Computed values

Crystal	Space group	Method	Remark	Result
Cs2CdI4	P4/nbm	r2SCAN+rVV10	-	unit cell volume 638.4 Å³; number of formula units Z 2; volume per atom 45.60 Å³
layered LiRhO$_2$	-	DFT (PBE)	-	cell volume (hexagonal axes) 116.3 Å³; number of formula units Z 3; volume per atom 9.690 Å³
hcp Mg	-	DFT (PBEsol)	-	unit-cell volume 44.99 Å³; number of atoms in the cell 2; volume per atom 22.50 Å³
Ag$_2$Cu$_2$O$_2$(SeO$_3$)	P$\bar{1}$, no. 2	r2SCAN+rVV10	-	cell volume 258.0 Å³; number of atoms in the cell 20
intermetallic Ti$_2$CoAl$_2$	I4mm, no. 107	DFT (PBEsol)	-	cell volume V (Z = 2) 142.5 Å³
potassium indium bromide (K$_3$In$_2$Br$_5$)	I4/mmm, no. 139	DFT (PBEsol)	-	unit cell volume (Z = 2) 692.9 Å³
beryllium nickel fluoride (BeNiF$_6$)	R$\bar{3}$, no. 148	r2SCAN+U	-	conventional cell volume (hexagonal axes) 220.6 Å³; number of formula units Z 3
rubidium molybdenum oxide (Rb$_2$Mo$_2$O$_7$)	Cmce, no. 64	r2SCAN meta-GGA	-	unit cell volume (Z = 8) 1639 Å³; volume per atom 18.62 Å³
YSbO$_4$	P$\bar{1}$, no. 2	r2SCAN meta-GGA	-	unit cell volume 300.0 Å³; number of formula units Z 4; volume per atom 12.50 Å³
niobium manganese telluride (NbMn$_2$Te$_6$)	C2/m, no. 12	r2SCAN+rVV10	doubtful: it relaxed to a cell whose proportions differ from the given one's by over 8%	unit cell volume (Z = 2) 487.6 Å³; volume per atom 27.09 Å³
Pb$_3$GeSe$_4$	C2/m, no. 12	rVV10	-	volume of the conventional unit cell 991.1 Å³; number of atoms in the cell 32; volume per atom 30.97 Å³
Be2AlCrO5	Cc	DFT (PBE)	-	cell volume V (36 atoms) 307.8 Å³; volume per atom 8.550 Å³
barium titanium tin oxide (Ba$_3$Ti$_2$SnO$_9$)	Cmmm, no. 65	r2SCAN+D3(BJ)-ATM	-	conventional cell volume (30 atoms) 393.2 Å³
HfTeHBr	R3m	HSE06+D3(BJ)	-	volume of the conventional unit cell (hexagonal axes) 234.1 Å³; number of atoms in the cell 12
CsAlSiO$_4$	F$\bar{4}$3m, no. 216	HSE06 hybrid DFT	-	volume of the conventional unit cell (28 atoms) 469.3 Å³
barium lead arsenide (Ba$_2$PbAs$_2$)	Cmc2$_1$, no. 36	DFT-LDA	-	conventional cell volume 643.4 Å³; number of atoms in the cell 20; volume per atom 32.17 Å³
strontium iridium hydride (Sr$_2$IrH$_5$)	I4mm, no. 107	DFT (PBE)	-	unit cell volume 225.6 Å³; number of atoms in the cell 16
ordered Ge$_{0.125}$Si$_{0.875}$	Pm, no. 6	GFN1-xTB (tight binding)	-	unit cell volume 178.4 Å³; number of atoms in the cell 8
CuMg31O32	P4/mmm	r2SCAN0	-	unit cell volume (Z = 1) 582.4 Å³
calcium zinc phosphide (CaZn$_2$P$_2$)	P$\bar{3}$m1, no. 164	r2SCAN+rVV10	-	unit cell volume 93.95 Å³; number of formula units Z 1
Sb2S2Te	I4/mmm	PBE+D3(BJ)	-	unit cell volume 245.9 Å³; number of formula units Z 2; volume per atom 24.59 Å³
Mg$_8$Be$_8$PbSn$_{15}$P$_{32}$	I$\bar{4}$, no. 82	r2SCANh	-	volume of the conventional unit cell 2848 Å³; number of atoms in the cell 128
beryllium copper lead selenide (BeCu$_2$PbSe$_4$)	Ama2, no. 40	DFT (PBEsol)	-	cell volume V (Z = 4) 706.8 Å³
francium potassium indium chloride (Fr$_2$KInCl$_6$)	Fm$\bar{3}$m, no. 225	r2SCAN meta-GGA	-	unit cell volume 1336 Å³; number of formula units Z 4
CsInSe	Cmcm	r2SCAN meta-GGA	-	unit-cell volume (12 atoms) 440.8 Å³
CePt5Pb	R-3	r2SCAN meta-GGA	-	cell volume V (hexagonal axes) 799.7 Å³; number of atoms in the cell 42
Pd$_6$SiGe$_2$	P$\bar{6}$, no. 174	PET-OMAD-S (machine-learned potential)	-	unit cell volume (9 atoms) 130.4 Å³; volume per atom 14.49 Å³
YFe6Si6	P6/mmm	r2SCAN meta-GGA	-	unit cell volume (Z = 1) 168.5 Å³
lead sulfide (PbS)	Pnma, no. 62	r2SCAN+rVV10	-	unit-cell volume (Z = 4) 209.5 Å³; volume per atom 26.19 Å³
platinum nickel silicide (Pt$_2$NiSi$_6$)	P$\bar{3}$m1, no. 164	DFT (PBE)	-	unit cell volume 139.9 Å³; number of formula units Z 1
orthorhombic NaBF$_4$	-	r2SCAN meta-GGA	-	volume of the conventional unit cell 278.9 Å³; number of atoms in the cell 24; volume per atom 11.62 Å³
CaZrAs	Cmme	r2SCAN meta-GGA	-	unit-cell volume (12 atoms) 301.2 Å³; volume per atom 25.10 Å³